When Hf$_{3}$Te$_{2}$ (space group I4/mmm, no. 139) is calculated with r²SCAN+rVV10, the hafnium 5d density of states at the Fermi energy per eV per hafnium atom is 0.55, the tellurium 5s density of states at the Fermi energy per eV per tellurium atom is 0.015 and the tellurium 5p density of states at the Fermi energy per eV per tellurium atom is 0.062.
We ran DFT-HSE06 on V$_{3}$AsN(110) surface (space group Cmcm, no. 63) (8.8 Å film) and found that its calculated energy gap is 0.0 eV. In experiments on bulk V3AsN (filled Re3B type, Cmcm), the band gap is 0 eV (a metal, no gap).
We ran DFT-r2SCAN on Rh7Zn (space group Fm-3m) and found that its cell volume per atom is 14 Å³/atom.
When WSeCl4 (space group P-1) is calculated with HSE06+D3(BJ), the formation enthalpy is -0.8 eV atom⁻¹.
When BaPdWO$_{6}$ (space group P312, no. 149) is calculated with DFT-r2SCAN (remark: signs depend on the cell's orientation), the piezoelectric constant d14 is -9.4 pC/N and the piezoelectric constant d22 is -4.7 pC/N.
When RbZn$_{2}$NpBr$_{8}$ (space group R-3, no. 148) is calculated with r²SCAN+rVV10 shifted to the HSE06 gap, the direct absorption edge (α = 1 μm⁻¹) is 4.67 eV, the calculated optical absorption onset relative to E$_{g}$ is 0.87 eV, the direct absorption edge (α = 10 μm⁻¹) is 4.83 eV, the direct absorption coefficient at 589 nm is 0.00 per μm and the theoretical maximum power conversion efficiency of a 0.5 μm thick solar cell from direct absorption is 0.0 %.
When NiIr$_{2}$Cu (space group P4mm, no. 99) is calculated with DFT-r2SCAN, the number of 3d electrons per nickel atom in filled states is 8.8, the nickel 3d band centre (filled states only, Fermi level at zero) is -1.88 eV, the number of 5d electrons per iridium atom in filled states is 7.9, the iridium 5d band centre (filled states only, Fermi level at zero) is -3.89 eV, the number of 3d electrons per copper atom in filled states is 9.7 and the copper 3d band centre (filled states only, Fermi level at zero) is -2.94 eV.
When calcite-type AlBO3 (space group R-3c) (temperature: 300) is calculated with DFT-HSE06, the HSE06 BTE lattice thermal conductivity κ$_{L}$ in the best-conducting direction at 300 K is 42.96 W m⁻¹ K⁻¹, the mean lattice contribution to the thermal conductivity at 300 K with all elements monoisotopic (Boltzmann equation, HSE06) is 42.74 W m⁻¹ K⁻¹, the four-phonon scattering fraction for heat-carrying phonons at 300 K (BTE, HSE06) is 3.0 %, the MFP below which phonons contribute 50% of κ$_{lat}$ at 300 K (HSE06, BTE) is 35.6 nm, the lattice thermal conductivity along the a axis at 300 K from the Boltzmann transport equation with HSE06 is 42.96 W m⁻¹ K⁻¹ and the κ$_{ph}$,b (300 K, HSE06 BTE) is 42.96 W m⁻¹ K⁻¹.
We ran DFT-r2SCAN on DyTm3O6 (space group Ia-3) and found that its volumetric mass density is 8.94 g/cm³ and its E$_{hull}$ (compound itself excluded from the hull) is 4 meV atom⁻¹.
When C$_{4}$H$_{8}$N$_{10}$O$_{8}$ (space group P-1, no. 2) (at 3 GPa) is calculated with SOGGA (remark: doubtful), the electron effective mass m* is 4.24 m₀.
We ran DFT (LDA) on SrCa$_{2}$NSb (space group P4/mmm, no. 123) and found that its cell volume per atom is 23 Å³/atom.
We ran r²SCAN+rVV10 on La$_{2}$YAs$_{2}$ (space group P4/mbm, no. 127) and found that its lanthanum 5d density of states at the Fermi energy per eV per lanthanum atom is 0.99, its lanthanum 4f density of states at the Fermi energy per eV per lanthanum atom is 0.10, its yttrium 4d density of states at the Fermi energy per eV per yttrium atom is 1.15, its arsenic 4s density of states at the Fermi energy per eV per arsenic atom is 0.010 and its arsenic 4p density of states at the Fermi energy per eV per arsenic atom is 0.080.